Computed values

K2As2Se3S (P1) by r2SCAN+rVV10 -> electron density of states mass 1.9 m_e, effective density of conduction states at 300 K 6.5e+19 per cm³, distance to the next conduction band 0.40 eV, hole mass 2.5 m_e, hole density of states mass 6.0 m_e, effective density of valence states at 300 K 3.7e+20 per cm³
K2Zn2TeO6 (C2/m) by r2SCAN meta-GGA -> electron density of states mass 0.43 m_e, effective density of conduction states at 300 K 7.1e+18 per cm³, distance to the next conduction band 3.09 eV, hole mass 3.5 m_e, hole density of states mass 8.1 m_e, effective density of valence states at 300 K 5.8e+20 per cm³
Fe₆OF₁₁ (P1) by r2SCAN+U -> electron density of states mass 21 m_e, effective density of conduction states at 300 K 2.4e+21 per cm³, distance to the next conduction band of its spin 0.10 eV, distance to the conduction bottom of the other spin 1.70 eV, hole density of states mass 28 m_e, effective density of valence states at 300 K 3.8e+21 per cm³
C10H10BiN11 (Cmc21) by r2SCAN+rVV10 -> electron density of states mass 6.0 m_e, effective density of conduction states at 300 K 3.6e+20 per cm³, distance to the next conduction band 0.00 eV, hole mass 5.3 m_e, hole density of states mass 8.6 m_e, effective density of valence states at 300 K 6.4e+20 per cm³